Cs$_2$GeI$_6$ (space group Fm-3m) by DFT (PBE) -> unit-cell volume (Z = 4) 1518 Å³
MnNi$_4$Ga (space group C2/m) by DFT (r2SCAN) -> unit-cell volume (12 atoms) 136.4 Å³
YPb$_3$ (space group Pm-3m) by PET-OMat-S (machine-learned potential) -> unit-cell volume (Z = 1) 117.6 Å³
Ag$_3$SF$_2$ (space group Immm) by DFT (PBEsol) -> unit-cell volume (12 atoms) 186.6 Å³, volume per atom 15.55 Å³